r2SCAN+rVV10 run on SiTe2 (I-42d), at 600 K finished: a-axis κph within one 100 nm crystallite = 1.2 W/m·K, lattice thermal conductivity along the b axis within a single 100 nm grain = 1.2 W/m·K, lattice thermal conductivity along the c axis within a single 100 nm grain = 1.4 W/m·K
r2SCAN+rVV10 run on Ca3Mg2Cu2Sb4 (P-3m1), at 300 K finished: a-axis κph within one 100 nm crystallite = 2.7 W/m·K, lattice thermal conductivity along the b axis within a single 100 nm grain = 2.7 W/m·K, lattice thermal conductivity along the c axis within a single 100 nm grain = 1.1 W/m·K
r2SCAN+U run on Ca2Fe2O7 (Imma), at 300 K finished: a-axis κph within one 100 nm crystallite = 2.9 W/m·K, lattice thermal conductivity along the b axis within a single 100 nm grain = 2.7 W/m·K, lattice thermal conductivity along the c axis within a single 100 nm grain = 2.0 W/m·K
r2SCAN+rVV10 run on Rb2PbTh2Te6 (C2/m), at 300 K finished: a-axis κph within one 100 nm crystallite = 0.90 W/m·K, lattice thermal conductivity along the b axis within a single 100 nm grain = 0.78 W/m·K, lattice thermal conductivity along the c axis within a single 100 nm grain = 0.48 W/m·K
r²SCAN run on samarium orthoarsenate (I41/amd, no. 141), 600 K finished: a-axis κph within one 100 nm crystallite = 3.8 W/m·K, lattice thermal conductivity along the b axis within a single 100 nm grain = 3.8 W/m·K, lattice thermal conductivity along the c axis within a single 100 nm grain = 4.9 W/m·K
r²SCAN run on Ba4Ir3TaO12 (R-3m, no. 166), 300 K finished: a-axis κph within one 100 nm crystallite = 3.2 W/m·K, lattice thermal conductivity along the b axis within a single 100 nm grain = 3.2 W/m·K, lattice thermal conductivity along the c axis within a single 100 nm grain = 4.2 W/m·K
r²SCAN run on Zn2SiO5 (Imm2, no. 44), 600 K finished: a-axis κph within one 100 nm crystallite = 2.3 W/m·K, lattice thermal conductivity along the b axis within a single 100 nm grain = 2.1 W/m·K, lattice thermal conductivity along the c axis within a single 100 nm grain = 2.3 W/m·K
r2SCAN+U run on Rb3Sr2UO6 (C2/m), at 600 K finished: a-axis κph within one 100 nm crystallite = 1.6 W/m·K, lattice thermal conductivity along the b axis within a single 100 nm grain = 1.5 W/m·K, lattice thermal conductivity along the c axis within a single 100 nm grain = 1.2 W/m·K
r²SCAN run on CoGa2S4 (I-42m), at 600 K finished: a-axis κph within one 100 nm crystallite = 5.0 W/m·K, lattice thermal conductivity along the b axis within a single 100 nm grain = 5.0 W/m·K, lattice thermal conductivity along the c axis within a single 100 nm grain = 4.0 W/m·K
r²SCAN run on trizinc diarsenate (P21/c, no. 14), 300 K finished: a-axis κph within one 100 nm crystallite = 1.5 W/m·K, lattice thermal conductivity along the b axis within a single 100 nm grain = 0.86 W/m·K, lattice thermal conductivity along the c axis within a single 100 nm grain = 1.1 W/m·K
r²SCAN run on melilite-type Gd2Be2GeO7, 300 K finished: a-axis κph within one 100 nm crystallite = 3.4 W/m·K, lattice thermal conductivity along the b axis within a single 100 nm grain = 3.4 W/m·K, lattice thermal conductivity along the c axis within a single 100 nm grain = 3.2 W/m·K
r2SCAN+U run on MnPtAsO6 (C2/c), at 600 K finished: a-axis κph within one 100 nm crystallite = 5.7 W/m·K, lattice thermal conductivity along the b axis within a single 100 nm grain = 5.5 W/m·K, lattice thermal conductivity along the c axis within a single 100 nm grain = 2.3 W/m·K
r²SCAN run on SrGe2P2 (P42mc), at 300 K finished: a-axis κph within one 100 nm crystallite = 1.1 W/m·K, lattice thermal conductivity along the b axis within a single 100 nm grain = 1.1 W/m·K, lattice thermal conductivity along the c axis within a single 100 nm grain = 1.0 W/m·K
r²SCAN run on PbAs2O6 (P-31m), at 600 K finished: a-axis κph within one 100 nm crystallite = 4.6 W/m·K, lattice thermal conductivity along the b axis within a single 100 nm grain = 4.6 W/m·K, lattice thermal conductivity along the c axis within a single 100 nm grain = 1.4 W/m·K
r²SCAN run on La2Ti4O11 (C2/c, no. 15), 600 K finished: a-axis κph within one 100 nm crystallite = 1.4 W/m·K, lattice thermal conductivity along the b axis within a single 100 nm grain = 1.9 W/m·K, lattice thermal conductivity along the c axis within a single 100 nm grain = 1.9 W/m·K
r²SCAN run on Rb2ScSi4O10F (I4/m, no. 87), 600 K finished: a-axis κph within one 100 nm crystallite = 1.3 W/m·K, lattice thermal conductivity along the b axis within a single 100 nm grain = 1.3 W/m·K, lattice thermal conductivity along the c axis within a single 100 nm grain = 1.5 W/m·K